Calculated properties

With r2SCAN meta-GGA, we obtain for Sr2Pt6GaB (space group R-3m) a cell volume V (hexagonal axes) of 554.4 Å³ and a number of atoms in the cell of 30.
With PW91, we obtain for AuCu3-type YPt3 a cell volume V of 70.08 Å³, a number of formula units Z of 1 and a volume per atom of 17.52 Å³.